Computed values

With DFT-r2SCAN, we obtain for MgCo2IrC (P4/mmm) a small-sphere absorption in water over the 400–700 nm range of 18 μm²/μm³ and a small-sphere absorption in water over the 700–1350 nm range of 3.9 μm²/μm³.
Calculations on La2SiBC (P21/m) with DFT-r2SCAN yield a small-sphere absorption in water over the 400–700 nm range of 17 μm²/μm³ and a small-sphere absorption in water over the 700–1350 nm range of 7.4 μm²/μm³.
Calculations on SrLa2YCo (P4/mmm, no. 123) with DFT-r2SCAN yield a small-sphere absorption in water over the 400–700 nm range of 18 μm²/μm³ and a small-sphere absorption in water over the 700–1350 nm range of 6.8 μm²/μm³.
With DFT-r2SCAN, we obtain for ZrMnAl2 (Cmcm) a small-sphere absorption in water over the 400–700 nm range of 14 μm²/μm³ and a small-sphere absorption in water over the 700–1350 nm range of 4.1 μm²/μm³.